ZnGa2SnN4 in P-42m, temperature: 300, grain: 20 | Boltzmann equation in PET-MAD, on a structure that the potential relaxed and DFT didn't | fractional contribution of the wave-like channel to κ_ph at T = 300 K from the BTE using a machine-learning potential (MLP): 0.17 % | four-phonon scattering rate normalized to the total rate for heat-carrying phonons at 300 K (BTE with MLP force constants): 4.6 % | mean free path above which phonons carry half of the heat at 300 K (Boltzmann transport, machine-learned potential): 239.2 nm | MLIP lattice thermal conductivity in the a direction at 300 K from the phonon BTE: 74.71 W/m-K | κ_lat along the b axis at 300 K from the phonon Boltzmann equation with a machine-learned potential: 74.71 W/m-K | κ_L,c(300 K) from MLIP + phonon BTE: 73.15 W/m-K